Simulation summary

| Formula | Symmetry | Method | Remark | Result |
|---|---|---|---|---|
| W60Zr40 metallic glass | - | r²SCAN | a learned potential made the glass | density 12.8 g/cm³ |
| Rb2Se3 | Cmc21 | r2SCAN and r2SCAN+rVV10 | - | static permittivity 7.6 |